Calculated properties

When CuGeSe3 (space group P2_1/m, #11) is calculated with r2SCAN+rVV10, the imaginary part of the interband dielectric function at 3 eV is 5.5 and the imaginary part of the interband dielectric function at 5 eV is 7.6.
When Mg5In2 (space group Cmcm, #63) is calculated with r²SCAN, the imaginary part of the interband dielectric function at 3 eV is 6.1 and the imaginary part of the interband dielectric function at 5 eV is 1.1.
We ran r²SCAN on Sc2AgSi3 (space group Fmmm, #69) and found that its imaginary part of the interband dielectric function at 0.5 eV is 64, its imaginary part of the interband dielectric function at 0.75 eV is 31, its imaginary part of the interband dielectric function at 1 eV is 29, its imaginary part of the interband dielectric function at 1.25 eV is 22, its imaginary part of the interband dielectric function at 1.5 eV is 23 and its imaginary part of the interband dielectric function at 2 eV is 21.
When Sc3MoC3 (space group Cmcm, #63) is calculated with r²SCAN, the imaginary part of the interband dielectric function at 0.5 eV is 20, the imaginary part of the interband dielectric function at 0.75 eV is 16, the imaginary part of the interband dielectric function at 1 eV is 16, the imaginary part of the interband dielectric function at 1.25 eV is 17, the imaginary part of the interband dielectric function at 1.5 eV is 15 and the imaginary part of the interband dielectric function at 2 eV is 13.
When Mo2Ga2C (space group P6_3/mmc, #194) is calculated with r²SCAN, the imaginary part of the interband dielectric function at 3 eV is 20 and the imaginary part of the interband dielectric function at 5 eV is 14.
When RhAgIn2 (space group P4/mmm, #123) is calculated with r²SCAN, the imaginary part of the interband dielectric function at 0.5 eV is 38, the imaginary part of the interband dielectric function at 0.75 eV is 50, the imaginary part of the interband dielectric function at 1 eV is 39, the imaginary part of the interband dielectric function at 1.25 eV is 24, the imaginary part of the interband dielectric function at 1.5 eV is 17 and the imaginary part of the interband dielectric function at 2 eV is 15.
When ordered Ba0.5Sr0.5Cu5 (space group Pmmm, #47) is calculated with r²SCAN, the imaginary part of the interband dielectric function at 0.5 eV is 99, the imaginary part of the interband dielectric function at 0.75 eV is 53, the imaginary part of the interband dielectric function at 1 eV is 29, the imaginary part of the interband dielectric function at 1.25 eV is 19, the imaginary part of the interband dielectric function at 1.5 eV is 13 and the imaginary part of the interband dielectric function at 2 eV is 9.7.
We ran r²SCAN on Mg2Pd9Sn (space group P4/mmm, #123) and found that its imaginary part of the interband dielectric function at 3 eV is 11 and its imaginary part of the interband dielectric function at 5 eV is 5.3.